Computed values

NiMn3O8 (space group R-3m); r2SCAN+U+rVV10; elastic constant C11 374 GPa; elastic constant C12 71.5 GPa; elastic constant C13 22.9 GPa; elastic constant C33 49.4 GPa; elastic constant C44 13.4 GPa; elastic constant C14 3.6 GPa
ZrPdZn (space group P63/mmc); r2SCAN meta-GGA; Zr 4d projected DOS at the Fermi level (states/eV per Zr atom) 1.15; Pd 4d projected DOS at the Fermi level (states/eV per Pd atom) 0.23; Zn 3d projected DOS at the Fermi level (states/eV per Zn atom) 0.009